Task: estimate the r2SCAN+D3(BJ)-ATM result for monoclinic Cu2Al2Te3Se (space group #5).
Answer: electron band mass 0.18 m_0

Q: What does DFT-r2SCAN give for tetragonal Ag2Ru5 (space group #139)?
A: The lowest zone-centre optic mode frequency (negative when imaginary) is 70.56 cm^-1.

Task: estimate the r2SCAN+rVV10 with HSE06 band edges result for P4/mmm Ba2Nb5O9(001) on I4/mmm K2MgH4(001), fit 2 (remark: this method failed a lab check: a barrier's change between two metals on one substrate).
Answer: n-type Schottky barrier height 1.51 eV and p-type Schottky barrier height 3.09 eV

Task: estimate the DFT-r2SCAN result for Ti4AgGaC2 (space group P63/mmc).
Answer: logarithmic volume derivative of the magnetic moment 2.81 and bulk modulus of elasticity 140 GPa

Q: What does r2SCAN+rVV10 give for monoclinic RbTaOCl4 (space group #5)?
A: The hole effective mass mh* at 4° from [100] is 1.2 m_0, the effective mass of holes in the b direction is 5.0 m_0 and the hole mass 4° off the ab-plane normal is 5.4 m_0.

Task: estimate the DFT-PBEsol result for cubic TaV2Ru (space group #216).
Answer: elastic stiffness c44 73.99 GPa, direction-averaged Drude plasma frequency 5.518 eV, directionally averaged resistivity–mean free path product 9.249 10⁻¹⁶ Ω m², VRH Poisson's ratio 0.330, longitudinal wave velocity of the polycrystalline aggregate 5.699 km s⁻¹ and transverse wave speed cT in a polycrystalline solid 2.872 km s⁻¹

Task: estimate the r2SCAN+rVV10 result for triclinic AsOF3 (space group #1).
Answer: incompressibility 21 GPa

Task: estimate the DFT-HSE06 result for monoclinic AgBi2O3F (space group #11).
Answer: shortest interatomic contact 2.108 Å

Task: estimate the a dielectric-dependent hybrid+SOC result for Sr0.5Pb0.5TiO3/KNbO3 on KNbO3(001) (remark: this method failed a lab check: barrier for electrons).
Answer: conduction band discontinuity ΔEc (positive if higher in KNbO3) -0.553 eV

Q: What does HSE06+SOC give for orthorhombic CaSn4Se5 (space group #71)?
A: The undoped thermopower at room temperature with ∇T along c is 47 μV/K and the undoped thermopower at 900 K with ∇T along c is -22 μV/K.

Task: estimate the r2SCAN+rVV10 result for W2Te3Se (space group P-6m2).
Answer: cell volume per atom 24.3 A^3/atom

Q: What does DFT-r2SCAN give for the orthorhombic LiCa2InGe2(100) surface (space group #62) (top layer Li (out of LiCa), then Ca (out of LiCa) and CaIn)?
A: The E_surf is 0.92 J/m^2.